Computed values

## MgLiFrSe₂ (I4̄m2, #119)
r²SCAN+rVV10 results
principal EFG component Vzz at the Fr site: -5.54 ×10²¹ V/m²
ηQ(Fr): 0.00
principal EFG component Vzz at the Li site: 0.00 ×10²¹ V/m²
principal EFG component Vzz at the Mg site: 0.77 ×10²¹ V/m²
ηQ(Mg): 0.00
abs(CQ) for Mg: 3.69 MHz

## ScZrTaO6 (P42nm)
r2SCAN results
principal EFG component Vzz at the Sc site: 2.13 ×10²¹ V/m²
ηQ(Sc): 0.29
abs(CQ) for Sc: 11.4 MHz
highest nuclear quadrupole resonance frequency of scandium: 2.41 MHz
principal EFG component Vzz at the Zr site: 6.42 ×10²¹ V/m²
ηQ(Zr): 0.50

## MgEr₂ (I4/mmm, #139)
r2SCAN results
principal EFG component Vzz at the Mg site: -0.31 ×10²¹ V/m²
ηQ(Mg): 0.00
abs(CQ) for Mg: 1.47 MHz
highest nuclear quadrupole resonance frequency of magnesium: 0.442 MHz

## TiCaCsF₆ (C2/m, #12)
r²SCAN+U results
principal EFG component Vzz at the Cs site: -1.68 ×10²¹ V/m²
ηQ(Cs): 0.59
abs(CQ) for Cs: 0.139 MHz
highest nuclear quadrupole resonance frequency of cesium: 0.029 MHz
principal EFG component Vzz at the Ca site: 3.17 ×10²¹ V/m²
ηQ(Ca): 0.43

## InMnFrF₆ (Imma, #74)
r²SCAN+U results
principal EFG component Vzz at the Fr site: -1.17 ×10²¹ V/m²
ηQ(Fr): 0.66
principal EFG component Vzz at the Mn site: -3.66 ×10²¹ V/m²
ηQ(Mn): 0.28
abs(CQ) for Mn: 29.2 MHz
highest nuclear quadrupole resonance frequency of manganese: 8.63 MHz

## Ga₂Ru₃W (P4/mmm, #123)
r2SCAN results
principal EFG component Vzz at the W site: 15.5 ×10²¹ V/m²
ηQ(W): 0.00
principal EFG component Vzz at the Ga site: -0.44 ×10²¹ V/m²
ηQ(Ga): 0.00
abs(CQ) for Ga: 1.82 MHz
highest nuclear quadrupole resonance frequency of gallium: 0.912 MHz

## InRh₂Nb₂ (P4/mbm, #127)
r2SCAN results
principal EFG component Vzz at the Nb site: 10.5 ×10²¹ V/m²
ηQ(Nb): 0.01
abs(CQ) for Nb: 81.6 MHz
highest nuclear quadrupole resonance frequency of niobium: 13.6 MHz
principal EFG component Vzz at the Rh site: -3.62 ×10²¹ V/m²
ηQ(Rh): 0.11

## AlIn₂YSe₆ (C2/c, #15)
r²SCAN+rVV10 results
principal EFG component Vzz at the Al site: -1.49 ×10²¹ V/m²
ηQ(Al): 1
abs(CQ) for Al: 5.28 MHz
highest nuclear quadrupole resonance frequency of aluminum: 1.40 MHz

## U₂TlSe₆ (Immm, #71)
r²SCAN+rVV10 results
principal EFG component Vzz at the Tl site: 4.84 ×10²¹ V/m²
ηQ(Tl): 0.24

## Al₄MgLa₅ (P4/mmm, #123)
r2SCAN results
principal EFG component Vzz at the Mg site: 0.59 ×10²¹ V/m²
ηQ(Mg): 0.00
abs(CQ) for Mg: 2.84 MHz
highest nuclear quadrupole resonance frequency of magnesium: 0.852 MHz

## Al₈Ni₄Hf (I4/mmm, #139)
r2SCAN results
principal EFG component Vzz at the Hf site: 1.35 ×10²¹ V/m²
ηQ(Hf): 0.00
abs(CQ) for Hf: 110 MHz
highest nuclear quadrupole resonance frequency of hafnium: 23.6 MHz
principal EFG component Vzz at the Ni site: -3.39 ×10²¹ V/m²
ηQ(Ni): 0.26

## Sc2Cr4Si3C3 (C2/c)
r2SCAN results
principal EFG component Vzz at the Sc site: -0.84 ×10²¹ V/m²
ηQ(Sc): 0.25
abs(CQ) for Sc: 4.47 MHz
highest nuclear quadrupole resonance frequency of scandium: 0.952 MHz

## Yb₂Na₄GeP₄ (Cc, #9)
r2SCAN results
principal EFG component Vzz at the Ge site: -3.40 ×10²¹ V/m²
ηQ(Ge): 0.83
abs(CQ) for Ge: 16.1 MHz
highest nuclear quadrupole resonance frequency of germanium: 2.52 MHz

## NpLaSr₂O₆ (P2₁/c, #14)
r²SCAN+U results
principal EFG component Vzz at the Sr site: -6.33 ×10²¹ V/m²
ηQ(Sr): 0.55
abs(CQ) for Sr: 46.7 MHz
highest nuclear quadrupole resonance frequency of strontium: 7.59 MHz
principal EFG component Vzz at the La site: 6.95 ×10²¹ V/m²
ηQ(La): 0.80

## Ru₃Zr₃Ge₂B (P6̄2m, #189)
r2SCAN results
principal EFG component Vzz at the Zr site: 1.88 ×10²¹ V/m²
ηQ(Zr): 0.35
abs(CQ) for Zr: 7.99 MHz
highest nuclear quadrupole resonance frequency of zirconium: 2.34 MHz
principal EFG component Vzz at the Ru site: 5.24 ×10²¹ V/m²
ηQ(Ru): 0.67

## Ga₂Pd₄YCa (P6̄m2, #187)
r2SCAN results
principal EFG component Vzz at the Ca site: -2.49 ×10²¹ V/m²
ηQ(Ca): 0.00
abs(CQ) for Ca: 2.46 MHz
highest nuclear quadrupole resonance frequency of calcium: 0.527 MHz
principal EFG component Vzz at the Y site: -5.21 ×10²¹ V/m²
ηQ(Y): 0.00

## Ag₃Ca₂Ba₃ (Cmcm, #63)
r2SCAN results
principal EFG component Vzz at the Ca site: 0.81 ×10²¹ V/m²
ηQ(Ca): 0.11
abs(CQ) for Ca: 0.803 MHz
highest nuclear quadrupole resonance frequency of calcium: 0.172 MHz

## C₁₅H₁₁Br₂N₃Zn (C2/c, #15)
r²SCAN+rVV10 results
principal EFG component Vzz at the Zn site: 3.27 ×10²¹ V/m²
ηQ(Zn): 0.26
abs(CQ) for Zn: 9.66 MHz
highest nuclear quadrupole resonance frequency of zinc: 2.86 MHz
principal EFG component Vzz at the Br site: 21.6 ×10²¹ V/m²
ηQ(Br): 0.17

## Zr₂N₂Se (Immm, #71)
r2SCAN results
principal EFG component Vzz at the Zr site: 9.96 ×10²¹ V/m²
ηQ(Zr): 0.36
abs(CQ) for Zr: 42.4 MHz
highest nuclear quadrupole resonance frequency of zirconium: 12.4 MHz
principal EFG component Vzz at the N site: 0.52 ×10²¹ V/m²
ηQ(N): 0.52

## Sn₂AsTe (R3̄m, #166)
r²SCAN+rVV10 results
principal EFG component Vzz at the Sn site: 1.35 ×10²¹ V/m²
ηQ(Sn): 0.00
principal EFG component Vzz at the As site: -0.91 ×10²¹ V/m²
ηQ(As): 0.00
abs(CQ) for As: 6.82 MHz
highest nuclear quadrupole resonance frequency of arsenic: 3.41 MHz

## MgAg6Ga4 (P-6m2)
r2SCAN results
principal EFG component Vzz at the Mg site: -0.19 ×10²¹ V/m²
ηQ(Mg): 0.00
abs(CQ) for Mg: 0.930 MHz
highest nuclear quadrupole resonance frequency of magnesium: 0.279 MHz

## Pd₂NiMg (P4/mmm, #123)
r2SCAN results
principal EFG component Vzz at the Mg site: -0.08 ×10²¹ V/m²
ηQ(Mg): 0.00
abs(CQ) for Mg: 0.406 MHz
highest nuclear quadrupole resonance frequency of magnesium: 0.122 MHz
principal EFG component Vzz at the Ni site: 6.82 ×10²¹ V/m²
ηQ(Ni): 0.00

## RuMn₄V (C2, #5)
r2SCAN results
principal EFG component Vzz at the V site: 0.85 ×10²¹ V/m²
ηQ(V): 0.83
abs(CQ) for V: 1.07 MHz
highest nuclear quadrupole resonance frequency of vanadium: 0.213 MHz
principal EFG component Vzz at the Ru site: 3.32 ×10²¹ V/m²
ηQ(Ru): 0.11

## Ca2TiTaN4 (P2/m)
r2SCAN results
principal EFG component Vzz at the Ti site: 0.71 ×10²¹ V/m²
ηQ(Ti): 0.46
abs(CQ) for Ti: 4.27 MHz
highest nuclear quadrupole resonance frequency of titanium: 0.895 MHz
principal EFG component Vzz at the Ta site: -5.62 ×10²¹ V/m²
ηQ(Ta): 0.11

## Al₂Zn₃Ag₃ (C2/m, #12)
r2SCAN results
principal EFG component Vzz at the Al site: 1.16 ×10²¹ V/m²
ηQ(Al): 0.75
abs(CQ) for Al: 4.10 MHz
highest nuclear quadrupole resonance frequency of aluminum: 1.13 MHz

## Mn6AlGe (P4/mmm)
r2SCAN results
principal EFG component Vzz at the Al site: -0.79 ×10²¹ V/m²
ηQ(Al): 0.00
abs(CQ) for Al: 2.81 MHz
highest nuclear quadrupole resonance frequency of aluminum: 0.844 MHz
principal EFG component Vzz at the Ge site: 1.37 ×10²¹ V/m²
ηQ(Ge): 0.00

## AgCa₂Ge (P4/mmm, #123)
r2SCAN results
principal EFG component Vzz at the Ge site: 10.7 ×10²¹ V/m²
ηQ(Ge): 0.00
abs(CQ) for Ge: 50.9 MHz
highest nuclear quadrupole resonance frequency of germanium: 8.48 MHz

## AgBaSeI (R3̄m, #166)
r²SCAN+rVV10 results
principal EFG component Vzz at the Se site: -3.01 ×10²¹ V/m²
ηQ(Se): 0.00
principal EFG component Vzz at the I site: 3.93 ×10²¹ V/m²
ηQ(I): 0.00
abs(CQ) for I: 65.4 MHz
highest nuclear quadrupole resonance frequency of iodine: 19.6 MHz

## Ga₂RhSc₃ (P4/mmm, #123)
r2SCAN results
principal EFG component Vzz at the Rh site: -2.08 ×10²¹ V/m²
ηQ(Rh): 0.00
principal EFG component Vzz at the Ga site: -0.45 ×10²¹ V/m²
ηQ(Ga): 0.00
abs(CQ) for Ga: 1.88 MHz
highest nuclear quadrupole resonance frequency of gallium: 0.939 MHz

## Ru₂La₂B₂C (C2/m, #12)
r2SCAN results
principal EFG component Vzz at the La site: -9.04 ×10²¹ V/m²
ηQ(La): 0.18
abs(CQ) for La: 45.0 MHz
highest nuclear quadrupole resonance frequency of lanthanum: 9.61 MHz
principal EFG component Vzz at the Ru site: 5.00 ×10²¹ V/m²
ηQ(Ru): 0.91

## Zn₂HgCs₂H₆ (P1̄, #2)
r2SCAN results
principal EFG component Vzz at the Cs site: 0.94 ×10²¹ V/m²
ηQ(Cs): 0.91
abs(CQ) for Cs: 0.078 MHz
highest nuclear quadrupole resonance frequency of cesium: 0.015 MHz
principal EFG component Vzz at the Zn site: 11.4 ×10²¹ V/m²
ηQ(Zn): 0.62

## ordered AgAlSe₀.₅S₁.₅ (C2, #5)
r2SCAN results
principal EFG component Vzz at the Ag site: 5.22 ×10²¹ V/m²
ηQ(Ag): 0.27
principal EFG component Vzz at the Al site: 0.29 ×10²¹ V/m²
ηQ(Al): 0.43
abs(CQ) for Al: 1.03 MHz
highest nuclear quadrupole resonance frequency of aluminum: 0.299 MHz